| crystal | space group | functional | remark | heat of formation [eV per atom] |
|---|---|---|---|---|
| Ag2CdSnTe3S | Cm | DFT (r2SCAN) | - | -0.3 |
| Sc5Sb4Se | Immm | r2SCAN+SOC | doubtful: it includes the strain energy of another functional's geometry | -1.3 |